First-principles data

When monoclinic SnPbGe$_{3}$Si$_{3}$ (space group Pm, #6) is calculated with PBEsol, the volume of the conventional unit cell is 198.3 Å³ and the number of formula units Z is 1. We ran PBE on monoclinic Li$_{2}$In$_{2}$SiS$_{6}$ (space group Cc, #9) and found that its cell volume (44 atoms) is 1010 Å³.